DFT results

With r²SCAN+rVV10, we obtain for Tl3U2NpSe6 in C2/m a local magnetic moment on U of 2.62 μ_B and a local magnetic moment on Np of 3.77 μ_B.

Calculations on TiV2Pt9 in P4/mmm with DFT-r2SCAN yield a local magnetic moment on Ti of 0.05 μ_B and a local magnetic moment on V of 1.74 μ_B.

Calculations on CuF6KNa2 in P2_1/c with DFT-r2SCAN yield a local magnetic moment on Cu of 1.22 μ_B.

Calculations on Co3NiPt4 in I4/mmm with DFT-r2SCAN yield a local magnetic moment on Ni of 0.96 μ_B and a local magnetic moment on Pt of 0.41 μ_B.

Calculations on Ti5NbO12 in C2/m with r²SCAN+U yield a local magnetic moment on Nb of 0.10 μ_B.

Calculations on AgO8Re2 in P-1 with r²SCAN+rVV10 yield a local magnetic moment on Ag of 0.50 μ_B.

With DFT-r2SCAN, we obtain for Al3CaFe in Pm-3m a local magnetic moment on Ca of 0.08 μ_B and a local magnetic moment on Fe of 0.98 μ_B.

With r²SCAN+rVV10, we obtain for YCoBr in P-3m1 a local magnetic moment on Y of -0.14 μ_B and a local magnetic moment on Co of 1.60 μ_B.